Simulation summary

tetragonal CoNiTlSe2 in #119
functional: r2SCAN+rVV10
volume of the unit cell (10 atoms): 199.5 Å³

SrCaTi2O6 in Ama2
functional: r2SCAN+rVV10
conventional cell volume (40 atoms): 460.0 Å³

Ti3Mn4AlH in I-4m2
functional: r²SCAN
cell volume (18 atoms): 242.3 Å³

orthorhombic CuPd14Sb in #38
functional: r²SCAN
conventional cell volume (Z = 2): 481.9 Å³